r²SCAN run on CaLa2HfO6 [R3] (remark: without LO-TO splitting) finished: maximum zone-center phonon frequency (no LO-TO splitting) = 667 cm-1
PET-MAD-S 1.6 (machine-learned potential) run on tetragonal Cl5STl2V [I4mm] (remark: without LO-TO splitting) finished: maximum zone-center phonon frequency (no LO-TO splitting) = 526 cm-1
r²SCAN run on tetragonal Li2Ta3 [I4/mmm] (remark: without LO-TO splitting) finished: maximum zone-center phonon frequency (no LO-TO splitting) = 402 cm-1
r²SCAN run on hexagonal CuLiSe [P6_3/mmc] (remark: without LO-TO splitting) finished: maximum zone-center phonon frequency (no LO-TO splitting) = 337 cm-1